Calculated properties

Calculations on hexagonal Pd$_8$LaCaB$_2$ in P6/mmm with r2SCAN meta-GGA yield an average Bader charge of Ca of 1.43 e, an average Bader charge of La of 1.66 e, an average Bader charge of Pd of -0.42 e and an average Bader charge of B of 0.14 e. With r²SCAN+rVV10, we obtain for hexagonal AlK$_3$Cs$_6$Sb$_4$ in P6$_3$/mmc an average Bader charge of Cs of 0.66 e, an average Bader charge of K of 0.72 e, an average Bader charge of Al of 1.38 e and an average Bader charge of Sb of -1.88 e. With r²SCAN+rVV10, we obtain for triclinic C$_{16}$H$_8$F$_4$I$_2$N$_2$O$_2$ in P-1 an average Bader charge of C of 0.24 e, an average Bader charge of H of 0.12 e, an average Bader charge of O of -0.64 e, an average Bader charge of N of -0.70 e, an average Bader charge of I of 0.31 e and an average Bader charge of F of -0.68 e. With r2SCAN meta-GGA, we obtain for orthorhombic Bi$_3$Pd$_4$Sr$_2$ in Cmce an average Bader charge of Sr of 1.38 e, an average Bader charge of Pd of -0.63 e and an average Bader charge of Bi of -0.08 e. With r2SCAN meta-GGA, we obtain for monoclinic In$_5$Zn$_2$Sc$_4$ in P2/m an average Bader charge of Sc of 1.42 e, an average Bader charge of Zn of -1.02 e and an average Bader charge of In of -0.72 e. With r2SCAN meta-GGA, we obtain for tetragonal ZnBaPF in P4/nmm an average Bader charge of Ba of 1.57 e, an average Bader charge of Zn of 0.61 e, an average Bader charge of P of -1.32 e and an average Bader charge of F of -0.85 e. With r2SCAN meta-GGA, we obtain for monoclinic W$_2$YbLiO$_8$ in P2/c an average Bader charge of Li of 0.92 e, an average Bader charge of Yb of 2.26 e, an average Bader charge of W of 3.10 e and an average Bader charge of O of -1.17 e. With r2SCAN meta-GGA, we obtain for monoclinic Ag$_2$Pd$_8$Sc in C2/m an average Bader charge of Sc of 1.67 e, an average Bader charge of Pd of -0.24 e and an average Bader charge of Ag of 0.12 e. With r2SCAN meta-GGA, we obtain for orthorhombic Ga$_3$Au$_5$Ba in Cmcm an average Bader charge of Ba of 1.38 e, an average Bader charge of Au of -0.62 e and an average Bader charge of Ga of 0.57 e. Calculations on orthorhombic RhCmO$_3$ in Pnma with r2SCAN meta-GGA yield an average Bader charge of Rh of 1.31 e, an average QTAIM charge on Cm of 2.13 e and an average Bader charge of O of -1.14 e. With r²SCAN+U, we obtain for Zn2V4O9 in P-1 an average Bader charge of Zn of 1.39 e, an average Bader charge of V of 2.07 e and an average Bader charge of O of -1.23 e. Calculations on orthorhombic AlZr$_4$N$_2$ in Cmcm with r2SCAN meta-GGA yield an average Bader charge of Zr of 1.34 e, an average Bader charge of Al of -1.43 e and an average Bader charge of N of -1.95 e. With r2SCAN meta-GGA, we obtain for monoclinic Bi$_2$Rh$_2$Sr in P2$_1$/m an average Bader charge of Sr of 1.43 e, an average Bader charge of Rh of -0.74 e and an average Bader charge of Bi of 0.03 e. With r2SCAN meta-GGA, we obtain for Y5Al2Sb in I4/mcm an average Bader charge of Y of 1.29 e, an average Bader charge of Al of -2.03 e and an average Bader charge of Sb of -2.20 e. Calculations on triclinic ZnH$_2$F$_{14}$As$_2$ in P-1 with r²SCAN+rVV10 yield an average Bader charge of Zn of 1.57 e, an average Bader charge of As of 3.26 e, an average Bader charge of H of 0.77 e and an average Bader charge of F of -0.69 e. Calculations on triclinic C$_{30}$H$_{18}$CuN$_2$O$_8$Re$_2$S$_{10}$ in P-1 with r²SCAN+rVV10 yield an average Bader charge of S of 0.32 e. Calculations on monoclinic PtAgBr$_2$F$_4$ in C2/m with r2SCAN meta-GGA yield an average Bader charge of Ag of 0.87 e, an average Bader charge of Pt of 1.60 e, an average Bader charge of Br of -0.01 e and an average Bader charge of F of -0.61 e. Calculations on Ag2ZnI4 in Pmn21 with r²SCAN+rVV10 yield an average Bader charge of Ag of 0.33 e, an average Bader charge of Zn of 0.81 e and an average Bader charge of I of -0.37 e. With r2SCAN meta-GGA, we obtain for ZnGa4Al in C2/c an average Bader charge of Zn of 0.02 e, an average Bader charge of Ga of -0.24 e and an average Bader charge of Al of 0.93 e. Calculations on monoclinic In$_5$MoTi$_6$ in C2/m with r2SCAN meta-GGA yield an average Bader charge of Ti of 0.95 e, an average Bader charge of Mo of -1.19 e and an average Bader charge of In of -0.90 e. Calculations on trigonal MgYRbBr$_6$ in P-31c with r²SCAN+rVV10 yield an average Bader charge of Rb of 0.87 e, an average Bader charge of Y of 2.10 e, an average Bader charge of Mg of 1.72 e and an average Bader charge of Br of -0.78 e. With r2SCAN meta-GGA, we obtain for tetragonal TcNaK$_2$O$_4$ in I-4 an average Bader charge of K of 0.84 e, an average Bader charge of Na of 0.88 e, an average Bader charge of Tc of 1.98 e and an average Bader charge of O of -1.14 e. Calculations on Sr2Sn(OH)8 in P21/c with r²SCAN+rVV10 yield an average Bader charge of Sr of 1.67 e, an average Bader charge of Sn of 2.58 e, an average Bader charge of O of -1.32 e and an average Bader charge of H of 0.58 e. With r2SCAN meta-GGA, we obtain for trigonal PtRbAtO$_6$ in P312 an average Bader charge of Rb of 0.92 e, an average Bader charge of Pt of 1.76 e, an average Bader charge of At of 3.06 e and an average Bader charge of O of -0.96 e.